compound	symmetry	system	functional	remark	(1+/0) charge transition level above the VBM [eV]	(1+/0) charge transition level below the CBM [eV]
α-ZrI2	P21/m	O on I's site, site 2e at 0.95 0.25 0.65	r²SCAN+rVV10 with HSE06 band edges	further charges may be stable	0.50	0.15